Simulation summary

PBEsol + spin-orbit coupling gives tetragonal RhTa8 (space group I4/mmm) a superconducting energy gap of 0.11 meV, a London length λL of 47 nm, a coherence length of 620 nm, a Sommerfeld constant γ including the electron-phonon factor (1 + λ) of 24 mJ/(K² mol of formula units), a total density of states at EF (spin up + spin down) of 0.78 per eV per atom and a plasma frequency of 5.1 eV. r2SCAN predicts that rhombohedral Zr5Sc3N8 (space group R-3m) has a superconducting energy gap of 0.96 meV, a relative variation of the superconducting energy gap Δ of 42 %, a London length λL of 38 nm, a coherence length of 120 nm, a Sommerfeld constant γ including the electron-phonon factor (1 + λ) of 16 mJ/(K² mol of formula units) and a total density of states at EF (spin up + spin down) of 0.27 per eV per atom. r2SCAN predicts that orthorhombic AlZr3O (space group Cmcm) has a superconducting energy gap of 0.070 meV, a London length λL of 65 nm, a coherence length of 900 nm, a Sommerfeld constant γ including the electron-phonon factor (1 + λ) of 7.9 mJ/(K² mol of formula units), a total density of states at EF (spin up + spin down) of 0.48 per eV per atom and a plasma frequency of 3.6 eV. r2SCAN gives tetragonal La2O (space group P4/mmm) a superconducting energy gap of 2.1 meV, a relative variation of the superconducting energy gap Δ of 40 %, a London length λL of 58 nm, a coherence length of 20 nm, a Sommerfeld constant γ including the electron-phonon factor (1 + λ) of 18 mJ/(K² mol of formula units) and a total density of states at EF (spin up + spin down) of 1.03 per eV per atom. r2SCAN predicts that La3S4 (space group I-43d) has a superconducting energy gap of 3.1 meV, a relative variation of the superconducting energy gap Δ of 14 %, a London length λL of 150 nm, a coherence length of 4.9 nm, a Sommerfeld constant γ including the electron-phonon factor (1 + λ) of 49 mJ/(K² mol of formula units) and a total density of states at EF (spin up + spin down) of 1.14 per eV per atom. r2SCAN predicts that rhombohedral Ti2CN (space group R-3m) has a superconducting energy gap of 0.30 meV, a relative variation of the superconducting energy gap Δ of 56 %, a London length λL of 38 nm, a coherence length of 320 nm, a Sommerfeld constant γ including the electron-phonon factor (1 + λ) of 4.5 mJ/(K² mol of formula units) and a total density of states at EF (spin up + spin down) of 0.33 per eV per atom. r2SCAN gives orthorhombic CuLaGe2 (space group Cmcm) a superconducting energy gap of 0.033 meV, a London length λL of 65 nm, a coherence length of 2800 nm, a Sommerfeld constant γ including the electron-phonon factor (1 + λ) of 3.6 mJ/(K² mol of formula units), a total density of states at EF (spin up + spin down) of 0.27 per eV per atom and a plasma frequency of 3.6 eV. r2SCAN predicts that SrPdGeN (space group P4/nmm) has a superconducting energy gap of 0.037 meV, a London length λL of 68 nm, a coherence length of 2400 nm, a Sommerfeld constant γ including the electron-phonon factor (1 + λ) of 3.0 mJ/(K² mol of formula units), a total density of states at EF (spin up + spin down) of 0.23 per eV per atom and a plasma frequency of 3.4 eV.